DFT results

rhombohedral Ac2BrRh in R-3m, No. 166 by r2SCAN+rVV10 → imaginary part of the dielectric constant due to interband transitions at 3 eV 9.8, imaginary part of the dielectric constant due to interband transitions at 5 eV 4.7